First-principles data

We ran GGA-PBEsol on D019 Fe3Ga and found that its conventional cell volume is 92.34 Å³ and its number of atoms in the cell is 8. When C6H10Cl4N4Pt in P-1 is calculated with r2SCAN+D3(BJ), the unit-cell volume is 307.5 Å³ and the number of formula units Z is 1.